First-principles data

| Crystal | Symmetry | Functional | Density [g/cm³] | Energy above competing phases [meV/atom] | Cohesive energy [eV/atom] |
|---|---|---|---|---|---|
| monoclinic NiAu4S3 | P2 | r2SCAN+rVV10 | 10.01 | 162 | 3.71 |